Q: What does GGA-PBEsol give for orthorhombic strontium orthosilicate (Sr2SiO4) (Fddd, orthorhombic)?
A: The bulk modulus is 91 GPa.

Task: estimate the r²SCAN result for tetragonal Pd7SbTe2 (I4/mmm, tetragonal).
Answer: width of hyperbolic range 0.00 eV and mean interband ε2 from 800 to 2500 nm 35